Computed values

## Cu2HgSnTe3Se (Cm, No. 8)
HSEsol results
unit cell volume (Z = 2): 446.4 Å³

## Sn6S3SeTe2 (C2/m, No. 12)
rev-vdW-DF2 results
cell volume: 685.5 Å³
number of formula units Z: 2

## Cs2ZnSn3Se8 (P212121, No. 19)
revPBE+D3 results
cell volume V (56 atoms): 1778 Å³
volume per atom: 31.75 Å³

## Pt5Ni7 (P2)
MACE-MPA-0 (machine-learned potential) results
conventional cell volume: 157.6 Å³
number of formula units Z: 1

## CsTaB2O6 (Pmn21, No. 31)
HSE06+D3 results
unit-cell volume (Z = 2): 286.2 Å³

## PdCoNi2 (F-43m, No. 216)
PBE results
conventional cell volume: 197.4 Å³
number of atoms in the cell: 16
volume per atom: 12.34 Å³

## ordered W0.875Mo0.125Se2 (P-6m2, No. 187)
r2SCAN+rVV10 results
unit cell volume: 496.1 Å³
number of atoms in the cell: 24

## calcium orthoarsenate (C2/c, No. 15)
r2SCAN results
conventional cell volume (52 atoms): 651.0 Å³

## silicon diphosphate (C2/c, No. 15)
r2SCAN results
cell volume (40 atoms): 388.8 Å³

## aluminum monophosphide (Pbca, No. 61)
r2SCAN results
volume of the conventional unit cell: 343.0 Å³
number of formula units Z: 8

## V2NiPt6 (Fmmm, No. 69)
r2SCAN results
cell volume: 514.8 Å³
number of formula units Z: 4

## B2 VRu (Pm-3m, No. 221)
HSE06 results
volume of the conventional unit cell: 26.20 Å³
number of atoms in the cell: 2
volume per atom: 13.10 Å³

## Ba5La3Ga4O16 (P1, No. 1)
r2SCAN results
conventional cell volume: 443.5 Å³
number of atoms in the cell: 28

## ScHfNi2 (Cmmm, No. 65)
PBEsol results
cell volume V: 122.9 Å³
number of atoms in the cell: 8

## Sr4N2BrI (R-3m)
HSE06 results
volume of the unit cell (hexagonal axes, 24 atoms): 619.1 Å³

## dhcp palladium
PBE results
volume of the unit cell: 61.45 Å³
number of atoms in the cell: 4

## CdHg2Te3 (Cm, No. 8)
PBEsol+D3 results
conventional cell volume (24 atoms): 809.0 Å³

## PbPtSe (P213)
vdW-DF3-opt2 results
unit cell volume: 268.1 Å³
number of atoms in the cell: 12
volume per atom: 22.34 Å³

## GeSi7C8 (P-4m2)
r2SCAN results
unit cell volume (16 atoms): 168.3 Å³

## Ca2Zn2SiGe (C2/m)
HSEsol results
unit cell volume: 503.5 Å³
number of atoms in the cell: 24
volume per atom: 20.98 Å³

## In5AlSb3As3 (P3m1, No. 156)
revPBE0 results
cell volume V: 371.8 Å³
number of formula units Z: 1

## ordered YNiGe0.5Si0.5 (P-6m2, No. 187)
HSE06 results
volume of the unit cell (6 atoms): 106.8 Å³

## NaTi9Ta4NS25 (P3, No. 143)
r2SCAN results
unit cell volume: 885.6 Å³
number of atoms in the cell: 40
volume per atom: 22.14 Å³

## Al3PAsSb (P3m1, No. 156)
PBEsol results
cell volume (Z = 1): 144.3 Å³

## ordered Cs0.75Rb0.25Cl (I4/mmm, No. 139)
PBE results
cell volume (16 atoms): 575.9 Å³

## calcium metavanadate (C2/m, No. 12)
r2SCAN results
volume of the conventional unit cell (18 atoms): 255.1 Å³

## Mo2As3 (C2/m, No. 12)
PBEsol results
unit-cell volume: 337.8 Å³
number of formula units Z: 4

## Cd5Cu (P4/mmm)
AM05 results
unit cell volume: 113.0 Å³
number of formula units Z: 1

## Be3HgS4 (P-43m, No. 215)
r2SCAN results
unit cell volume: 136.5 Å³
number of formula units Z: 1
volume per atom: 17.06 Å³

## tin(II) oxide (Pmn21, No. 31)
LDA results
remark: doubtful: it relaxed to a cell whose proportions differ from the given one's by over 8%
conventional cell volume: 67.50 Å³
number of atoms in the cell: 4

## HfCuGe (P63/mmc, No. 194)
SOGGA results
cell volume V (6 atoms): 92.51 Å³

## willemite-II trisilicon tetranitride
AM05 results
cell volume V (28 atoms): 271.0 Å³
volume per atom: 9.677 Å³